CsHf2Br9 (space group P2/c) was studied in r2SCAN+rVV10 shifted to the HSE06 gap, where its static refractive index n(0) equals 1.96, its optical permittivity ε$_{opt}$ equals 3.85, its n(589 nm) equals 2.02, its long-wavelength birefringence equals 0.010, its birefringence Δn at 589 nm equals 0.011 and its Abbe no. equals 21. Within r2SCAN+rVV10 shifted to the HSE06 gap, Rb$_{3}$CeSc$_{2}$S$_{6}$ (space group C2/m) is found to have a static refractive index n(0) of 2.06, an optical permittivity ε$_{opt}$ of 4.26, a n(589 nm) of 2.13, a long-wavelength birefringence of 0.093, a birefringence Δn at 589 nm of 0.114 and a photon energy at which the direct absorption coefficient reaches 1 μm⁻¹ of 2.73 eV. Li2NiMn(PO4)2 (space group P21/m) was studied in r2SCAN+U shifted to the HSE06 gap, where its static refractive index n(0) equals 1.69, its optical permittivity ε$_{opt}$ equals 2.86, its n(589 nm) equals 1.71, its long-wavelength birefringence equals 0.014, its birefringence Δn at 589 nm equals 0.013 and its Abbe no. equals 58. Within r2SCAN+rVV10 shifted to the HSE06 gap, KGaBr$_{4}$ (space group R3c) is found to have a static refractive index n(0) of 1.77, an optical permittivity ε$_{opt}$ of 3.12, a n(589 nm) of 1.80, a long-wavelength birefringence of 0.001, a birefringence Δn at 589 nm of 0.001 and an Abbe no. of 31. ordered Cs$_{2}$Te$_{0.8}$Se$_{0.2}$ (space group I4/m) was studied in r2SCAN+rVV10 shifted to the HSE06 gap, where its static refractive index n(0) equals 1.90, its optical permittivity ε$_{opt}$ equals 3.62, its n(589 nm) equals 2.02, its long-wavelength birefringence equals 0.000, its birefringence Δn at 589 nm equals 0.000 and its photon energy at which the direct absorption coefficient reaches 1 μm⁻¹ equals 3.14 eV. Ba$_{2}$PuHfO$_{6}$ (space group R$\bar{3}$) was studied in r2SCAN shifted to the HSE06 gap, where its static refractive index n(0) equals 1.97, its optical permittivity ε$_{opt}$ equals 3.90, its n(589 nm) equals 2.01, its long-wavelength birefringence equals 0.023, its birefringence Δn at 589 nm equals 0.026 and its Abbe no. equals 44. TlZnGaO$_{4}$ (space group R3m) was studied in r2SCAN shifted to the HSE06 gap, where its static refractive index n(0) equals 2.10, its optical permittivity ε$_{opt}$ equals 4.43, its n(589 nm) equals 2.26, its long-wavelength birefringence equals 0.011, its birefringence Δn at 589 nm equals 0.040 and its photon energy at which the direct absorption coefficient reaches 1 μm⁻¹ equals 2.00 eV. Within r2SCAN+U shifted to the HSE06 gap, 21R hexagonal perovskite Ba$_{7}$Ca$_{2}$Mn$_{5}$O$_{20}$ is found to have a static refractive index n(0) of 2.08, an optical permittivity ε$_{opt}$ of 4.31, a n(589 nm) of 2.16, a long-wavelength birefringence of 0.115, a birefringence Δn at 589 nm of 0.148 and a photon energy at which the direct absorption coefficient reaches 1 μm⁻¹ of 3.02 eV. Tl2HgNpCl6 (space group R3) was studied in r2SCAN+rVV10 shifted to the HSE06 gap, where its static refractive index n(0) equals 1.89, its optical permittivity ε$_{opt}$ equals 3.57, its n(589 nm) equals 1.95, its long-wavelength birefringence equals 0.068, its birefringence Δn at 589 nm equals 0.082 and its Abbe no. equals 16. KBa4Ti5O14F (space group P4/mmm) was studied in r2SCAN shifted to the HSE06 gap, where its static refractive index n(0) equals 2.26, its optical permittivity ε$_{opt}$ equals 5.11, its n(589 nm) equals 2.36, its long-wavelength birefringence equals 0.115, its birefringence Δn at 589 nm equals 0.142 and its Abbe no. equals 16. Within r2SCAN+U+rVV10 shifted to the HSE06 gap, Na$_{3}$MnBr$_{6}$ (space group C2/c) is found to have a static refractive index n(0) of 2.12, an optical permittivity ε$_{opt}$ of 4.48, a n(589 nm) of 1.44, a long-wavelength birefringence of 0.364, a birefringence Δn at 589 nm of 0.334 and a photon energy at which the direct absorption coefficient reaches 1 μm⁻¹ of 0.96 eV. C2H7AsO2 (space group C2/c) was studied in r2SCAN+rVV10 shifted to the HSE06 gap, where its static refractive index n(0) equals 1.61, its optical permittivity ε$_{opt}$ equals 2.60, its n(589 nm) equals 1.63, its long-wavelength birefringence equals 0.037, its birefringence Δn at 589 nm equals 0.040 and its Abbe no. equals 57. TlSbTeSe (space group R3m) was studied in r2SCAN+rVV10 shifted to the HSE06 gap, where its static refractive index n(0) equals 4.87, its optical permittivity ε$_{opt}$ equals 23.7, its n(589 nm) equals 6.56, its long-wavelength birefringence equals 0.114, its birefringence Δn at 589 nm equals 0.082 and its photon energy at which the direct absorption coefficient reaches 1 μm⁻¹ equals 0.82 eV. Li2MnRuO6 (space group C2) was studied in r2SCAN+U shifted to the HSE06 gap, where its static refractive index n(0) equals 2.75, its optical permittivity ε$_{opt}$ equals 7.55, its n(589 nm) equals 2.54, its long-wavelength birefringence equals 0.631, its birefringence Δn at 589 nm equals 0.964 and its photon energy at which the direct absorption coefficient reaches 1 μm⁻¹ equals 1.60 eV. Within r2SCAN shifted to the HSE06 gap, BaUPO2 (space group Cmcm) is found to have a static refractive index n(0) of 2.53, an optical permittivity ε$_{opt}$ of 6.41, a n(589 nm) of 3.08, a long-wavelength birefringence of 0.287, a birefringence Δn at 589 nm of 0.839 and a photon energy at which the direct absorption coefficient reaches 1 μm⁻¹ of 2.09 eV. Li$_{2}$ZnSiTe$_{4}$ (space group I$\bar{4}$) was studied in r2SCAN+rVV10 shifted to the HSE06 gap, where its static refractive index n(0) equals 2.54, its optical permittivity ε$_{opt}$ equals 6.44, its n(589 nm) equals 2.77, its long-wavelength birefringence equals 0.029, its birefringence Δn at 589 nm equals 0.059 and its photon energy at which the direct absorption coefficient reaches 1 μm⁻¹ equals 2.88 eV. Li$_{2}$BaMnV$_{2}$O$_{8}$ (space group P$\bar{3}$) was studied in r2SCAN+U shifted to the HSE06 gap, where its static refractive index n(0) equals 2.02, its optical permittivity ε$_{opt}$ equals 4.08, its n(589 nm) equals 2.09, its long-wavelength birefringence equals 0.008, its birefringence Δn at 589 nm equals 0.015 and its Abbe no. equals 20. Within r2SCAN+rVV10 shifted to the HSE06 gap, SrTeS3 (space group P2_12_12_1, no. 19) is found to have a static refractive index n(0) of 2.73, an optical permittivity ε$_{opt}$ of 7.46, a n(589 nm) of 3.04, a long-wavelength birefringence of 0.034, a birefringence Δn at 589 nm of 0.073 and a photon energy at which the direct absorption coefficient reaches 1 μm⁻¹ of 2.67 eV. When LiAlO2 (phase not stated) is measured, the refractive index is 1.624 (at 589 nm, in the basal plane). LiAlO2 (space group I41/amd) was studied in r2SCAN shifted to the HSE06 gap, where its static refractive index n(0) equals 1.69, its optical permittivity ε$_{opt}$ equals 2.86, its n(589 nm) equals 1.70, its long-wavelength birefringence equals 0.014, its birefringence Δn at 589 nm equals 0.014 and its Abbe no. equals 88. Within r2SCAN shifted to the HSE06 gap, Ba$_{4}$Ti$_{11}$O$_{26}$ (space group P1) is found to have a static refractive index n(0) of 2.14, an optical permittivity ε$_{opt}$ of 4.57, a n(589 nm) of 2.20, a long-wavelength birefringence of 0.066, a birefringence Δn at 589 nm of 0.072 and an Abbe no. of 24. Within r2SCAN shifted to the HSE06 gap, RbPdRu$_{2}$O$_{8}$ (space group C2/m) is found to have a static refractive index n(0) of 3.47, an optical permittivity ε$_{opt}$ of 12.0, a n(589 nm) of 2.49, a long-wavelength birefringence of 1.107, a birefringence Δn at 589 nm of 1.079 and a photon energy at which the direct absorption coefficient reaches 1 μm⁻¹ of 1.19 eV. Within r2SCAN shifted to the HSE06 gap, Lu$_{3}$Y$_{13}$O$_{24}$ (space group P1) is found to have a static refractive index n(0) of 1.89, an optical permittivity ε$_{opt}$ of 3.58, a n(589 nm) of 1.92, a long-wavelength birefringence of 0.001, a birefringence Δn at 589 nm of 0.001 and an Abbe no. of 46. C$_{13}$H$_{8}$N$_{2}$OTe (space group C2) was studied in r2SCAN+rVV10 shifted to the HSE06 gap, where its static refractive index n(0) equals 2.12, its optical permittivity ε$_{opt}$ equals 4.49, its n(589 nm) equals 2.57, its long-wavelength birefringence equals 0.787, its birefringence Δn at 589 nm equals 1.486 and its photon energy at which the direct absorption coefficient reaches 1 μm⁻¹ equals 2.07 eV. Experimentally, Y2Ge2O7 (P43212) has a refractive index of 1.84. Within r2SCAN shifted to the HSE06 gap, Y$_{2}$Ge$_{2}$O$_{7}$ (space group P4$_{3}$2$_{1}$2) is found to have a static refractive index n(0) of 1.81, an optical permittivity ε$_{opt}$ of 3.29, a n(589 nm) of 1.84, a long-wavelength birefringence of 0.019, a birefringence Δn at 589 nm of 0.020 and an Abbe no. of 52. half-Heusler HfPtSn was studied in r2SCAN shifted to the HSE06 gap, where its static refractive index n(0) equals 3.76, its optical permittivity ε$_{opt}$ equals 14.1, its n(589 nm) equals 4.56, its photon energy at which the direct absorption coefficient reaches 1 μm⁻¹ equals 2.46 eV, its computed blueshift of the absorption onset from the bandgap equals 1.24 eV and its photon energy at which the direct absorption coefficient reaches 10 μm⁻¹ equals 2.57 eV. BiWO$_{4}$F (space group C2/m) was studied in r2SCAN shifted to the HSE06 gap, where its static refractive index n(0) equals 1.90, its optical permittivity ε$_{opt}$ equals 3.59, its n(589 nm) equals 1.94, its long-wavelength birefringence equals 0.009, its birefringence Δn at 589 nm equals 0.010 and its Abbe no. equals 31. Within r2SCAN shifted to the HSE06 gap, CsAgPbF6 (space group P312) is found to have a static refractive index n(0) of 1.48, an optical permittivity ε$_{opt}$ of 2.19, a n(589 nm) of 1.50, a long-wavelength birefringence of 0.023, a birefringence Δn at 589 nm of 0.032 and an Abbe no. of 30. Within r2SCAN shifted to the HSE06 gap, Na$_{3}$Bi$_{2}$MnS$_{6}$ (space group C2/m) is found to have a static refractive index n(0) of 3.03, an optical permittivity ε$_{opt}$ of 9.19, a n(589 nm) of 3.09, a long-wavelength birefringence of 0.420, a birefringence Δn at 589 nm of 0.596 and a photon energy at which the direct absorption coefficient reaches 1 μm⁻¹ of 0.62 eV. BaAg2Se2 (space group P-3m1) was studied in r2SCAN+rVV10 shifted to the HSE06 gap, where its static refractive index n(0) equals 2.62, its optical permittivity ε$_{opt}$ equals 6.88, its n(589 nm) equals 2.90, its long-wavelength birefringence equals 0.025, its birefringence Δn at 589 nm equals 0.003 and its photon energy at which the direct absorption coefficient reaches 1 μm⁻¹ equals 1.66 eV. Within r2SCAN+rVV10 shifted to the HSE06 gap, C$_{15}$H$_{15}$N$_{3}$O$_{5}$Zn (space group P$\bar{1}$) is found to have a static refractive index n(0) of 1.76, an optical permittivity ε$_{opt}$ of 3.08, a n(589 nm) of 1.80, a long-wavelength birefringence of 0.330, a birefringence Δn at 589 nm of 0.384 and an Abbe no. of 22. Within r2SCAN+rVV10 shifted to the HSE06 gap, CaIn2As2 (space group P63/mmc) is found to have a static refractive index n(0) of 3.40, an optical permittivity ε$_{opt}$ of 11.6, a n(589 nm) of 3.97, a long-wavelength birefringence of 0.287, a birefringence Δn at 589 nm of 0.176 and a photon energy at which the direct absorption coefficient reaches 1 μm⁻¹ of 0.84 eV. Within r2SCAN shifted to the HSE06 gap with spin–orbit coupling, Na$_{4}$UO$_{5}$ (space group I4/m) is found to have a static refractive index n(0) of 1.81, an optical permittivity ε$_{opt}$ of 3.26, a n(589 nm) of 1.84, a long-wavelength birefringence of 0.073, a birefringence Δn at 589 nm of 0.069 and an Abbe no. of 30.